Computed values

orthorhombic SrPdO3 (Cmcm, orthorhombic), calculated at 600 K
functional: r2SCAN
κ_lat: 12 W/(m·K)
phonon thermal conductivity of the isotopically pure crystal: 12 W/(m·K)
κL at 100 nm grain size: 8.7 W/(m·K)
lattice heat diffusivity: 3.7 mm²/s
isochoric volumetric heat capacity: 3.16 MJ/(m³ K)
heat-capacity-weighted anharmonic linewidth-to-frequency ratio in percent: 1.5

WAl5 (P6322), at 600 K
functional: r2SCAN
remark: metallic, and in good metals electrons carry most of the heat; by r2SCAN, their part is 68 W/(m K) at 300 K; the lattice part leaves out scattering by electrons, so may be too high
κL,a: 4.4 W/(m·K)
κL along b: 4.4 W/(m·K)
κL along c: 5.7 W/(m·K)

monoclinic GeSeS (P2_1/c, monoclinic), calculated at 600 K
functional: r2SCAN+rVV10
κL,a: 0.57 W/(m·K)
κL along b: 1.1 W/(m·K)
κL along c: 2.0 W/(m·K)

trigonal YCrTeO6 (P-31c, trigonal), calculated at 300 K
functional: r2SCAN+U
κL,a: 14 W/(m·K)
κL along b: 14 W/(m·K)
κL along c: 9.5 W/(m·K)

trigonal NaCaLaH6 (P3, trigonal), calculated at 300 K
functional: r2SCAN
κL,a: 1.1 W/(m·K)
κL along b: 1.1 W/(m·K)
κL along c: 4.0 W/(m·K)

tetragonal AgBi2O4 (P4/ncc, tetragonal), calculated at 300 K
functional: r2SCAN
κ_lat: 4.0 W/(m·K)
phonon thermal conductivity of the isotopically pure crystal: 4.0 W/(m·K)
κL at 100 nm grain size: 2.8 W/(m·K)
lattice heat diffusivity: 1.9 mm²/s
isochoric volumetric heat capacity: 2.09 MJ/(m³ K)
heat-capacity-weighted anharmonic linewidth-to-frequency ratio in percent: 2.8

hexagonal W3MoSe4S4 (P-6m2, hexagonal), calculated at 600 K
functional: r2SCAN+rVV10
κL,a: 46 W/(m·K)
κL along b: 46 W/(m·K)
κL along c: 0.57 W/(m·K)

Ba2Ge2Se5 (Pnma), at 300 K
functional: r2SCAN+rVV10
κ_lat: 0.97 W/(m·K)
phonon thermal conductivity of the isotopically pure crystal: 1.0 W/(m·K)
κL at 100 nm grain size: 0.75 W/(m·K)
lattice heat diffusivity: 0.72 mm²/s
isochoric volumetric heat capacity: 1.36 MJ/(m³ K)
heat-capacity-weighted anharmonic linewidth-to-frequency ratio in percent: 2.0

Sr2Pd3O8 (R-3m), at 600 K
functional: r2SCAN
κL,a: 10 W/(m·K)
κL along b: 10 W/(m·K)
κL along c: 6.8 W/(m·K)

orthorhombic Cs3TaSe4 (Pnma, orthorhombic), calculated at 300 K
functional: r2SCAN+rVV10
κL,a: 0.23 W/(m·K)
κL along b: 0.24 W/(m·K)
κL along c: 0.21 W/(m·K)

CsSm2Ag3Te5 (Cmcm), at 300 K
functional: r2SCAN+rVV10
κ_lat: 0.76 W/(m·K)
phonon thermal conductivity of the isotopically pure crystal: 0.76 W/(m·K)
κL at 100 nm grain size: 0.59 W/(m·K)
lattice heat diffusivity: 0.58 mm²/s
isochoric volumetric heat capacity: 1.30 MJ/(m³ K)
heat-capacity-weighted anharmonic linewidth-to-frequency ratio in percent: 5.4

tetragonal AlVMoO6 (P4_2nm, tetragonal), calculated at 600 K
functional: r2SCAN+U
κL,a: 3.8 W/(m·K)
κL along b: 3.8 W/(m·K)
κL along c: 3.9 W/(m·K)